We ran BEEF-vdW on Co3Pd (P-6m2) and found that its formation energy is 0.08 eV/atom. When Ti5FeSb3 (P63/mcm) is calculated with r²SCAN, the formation energy is -0.51 eV/atom. When AgCu3In2 (P3m1) is calculated with GGA-PBEsol, the formation energy is 0.20 eV/atom. When Y3InN (Pm-3m) is calculated with rMS-RPBEl (remark: doubtful: it includes the strain energy of another functional's geometry), the formation energy is -1.01 eV/atom. We ran GAM on Cu2HgPbS4 (I-42m) and found that its formation energy is -0.05 eV/atom. When CuZn2 (phase not stated) is measured, the formation enthalpy is -10.413 kcal/mol. We ran r2SCAN+rVV10 on CuZn2 (P21/m) and found that its formation energy is -0.09 eV/atom. We ran HSE on Pt3Si2 (P-3m1) (remark: doubtful: it includes the strain energy of another functional's geometry) and found that its formation energy is -0.63 eV/atom. When Cr2Ir (Fd-3m) is calculated with r²SCAN, the formation energy is 0.05 eV/atom. We ran PET-OMat-S (machine-learned potential) on LaAuS2 (P21/m) and found that its formation energy is -1.38 eV/atom. We ran r²SCAN on Nb3VO10 (P1) and found that its formation energy is -2.69 eV/atom. We ran r²SCAN on Tl2UOs3O12 (R-3m) and found that its formation energy is -1.56 eV/atom. We ran PET-OMat-S (machine-learned potential) on Cr2ZrTi2CP4 (Imm2) and found that its formation energy is -0.59 eV/atom.